Computed values

Pb<sub>2</sub>HfTiO<sub>6</sub> (#146) by DFT-PBEsol -> unit cell volume (hexagonal axes) 479.0 Å³, number of atoms in the cell 30
Si<sub>2</sub>Se<sub>3</sub> (#148) by r²SCAN+rVV10 -> unit cell volume (hexagonal axes) 786.6 Å³, number of formula units Z 6
Ti<sub>2</sub>TlC (#166) by DFT (r2SCAN) -> unit cell volume (hexagonal axes, 12 atoms) 183.1 Å³
Sc<sub>3</sub>Ni<sub>2</sub>Cu (#123) by DFT (r2SCAN) -> unit cell volume (6 atoms) 96.18 Å³
FePtSi<sub>2</sub> (#4) by DFT-PBEsol -> unit cell volume (Z = 2) 98.53 Å³, volume per atom 12.32 Å³
TmCd<sub>2</sub> (#191) by DFT (r2SCAN) -> unit cell volume 70.05 Å³, number of formula units Z 1
C<sub>4</sub>H<sub>6</sub>O<sub>6</sub> (#4) by r²SCAN+rVV10 -> unit cell volume 264.6 Å³, number of formula units Z 2
M'-LuTaO4 (P2/c) by DFT-PBEsol -> unit cell volume 141.6 Å³, number of atoms in the cell 12